Computed values

Task: estimate the G₀W₀@r2SCAN result for chalcopyrite AgTlSe₂.
Answer: G0W0 electron inelastic scattering length at 5 eV 1.8 nm, inelastic lifetime τ of 2 eV holes in the G0W0 approximation 7.1 fs and hot-hole inelastic mean free path λh at 2 eV from one-shot GW 1.79 nm